Calculated properties

La₈Ge₅Te [I4̄, #82] by DFT (PBEsol) => bulk elastic modulus 56 GPa
Cu₅AgZn₆ [Cmmm, #65] by r2SCAN meta-GGA => bulk elastic modulus 128 GPa
In₂NbVO₈ [P2, #3] by PET-OMAD-S (machine-learned potential) => bulk elastic modulus 165 GPa
ZnAlON [Pmn2₁, #31] by r2SCAN meta-GGA => bulk elastic modulus 179 GPa
RbVOBr4 [C2] by r2SCAN meta-GGA => bulk elastic modulus 9 GPa
Hf₆InSb [Pm3̄, #200] by r2SCAN meta-GGA => bulk elastic modulus 116 GPa
barium thiocyanate [C2/c, #15] by r2SCAN meta-GGA => bulk elastic modulus 19 GPa
Ba3Al2N4 [C2/c] by r2SCAN meta-GGA => bulk elastic modulus 79 GPa